First-principles data

Bi2Te3-type In2Te3 in R-3m / PBE+D3(BJ) / unit cell volume (hexagonal axes, Z = 3) 449.7 Å³
CrTa3Se6 in P6322 / DFT (PBE) / cell volume V (20 atoms) 404.6 Å³
TaFeB4 in P6/mmm / PET-OMat-S (machine-learned potential) / unit cell volume 48.64 Å³ / number of atoms in the cell 6
MgCu2SiS3Se in Cm / r2SCAN meta-GGA / cell volume (Z = 2) 309.2 Å³
HgGaAlTe3Se in P1 / PBEsol+D3(BJ) / cell volume (Z = 1) 197.9 Å³ / volume per atom 28.27 Å³
Cu4Te5Se in Pmmn / r2SCAN meta-GGA / cell volume 480.0 Å³ / number of atoms in the cell 20
Pb2GeSiO8 in P3m1 / DFT (PBEsol) / volume of the conventional unit cell 294.9 Å³ / number of formula units Z 1
C3H20N4Se10 in Fmm2 / SevenNet-l3i5+D3(BJ) (machine-learned potential) (remark: doubtful: it relaxed to a cell whose proportions differ from the given one's by over 8%) / conventional cell volume (148 atoms) 2276 Å³
Ge2AsSe2 in R3m / r2SCAN+rVV10 / unit-cell volume (hexagonal axes, Z = 6) 689.7 Å³
α-Sn in Fd-3m / LAK / unit cell volume (8 atoms) 305.6 Å³
MoFe2Al in Fm-3m / r2SCAN+rVV10 / unit cell volume 195.0 Å³ / number of atoms in the cell 16
niobium carbide (NbC) in Amm2 / r2SCAN meta-GGA / volume of the conventional unit cell (4 atoms) 46.40 Å³